Simulation summary

HSE06 with spin–orbit coupling predicts that p-type carriers in HfSr4O6 (space group R-3c) (remark: The holes are so heavy that they may hop rather than move in bands, which the calculation assumes) has a maximum PF/τ at 300 K of 11 ×10¹⁰ W/(m K² s), a maximum PF/τ at 600 K of 16 ×10¹⁰ W/(m K² s) and a maximum PF/τ at 900 K of 18 ×10¹⁰ W/(m K² s).
r²SCAN gives Ru2NiScB (space group P4/mmm) a real permittivity ε′ at 633 nm of 3.1 and an imaginary part of the dielectric function at 633 nm of 24.